With r2SCAN, we obtain for TbAl3(BO3)4 (R32) (remark: 4f levels left out) an energy above the ground-state hull of 0.0 meV per atom and a theoretical density of 4.38 g/cm³.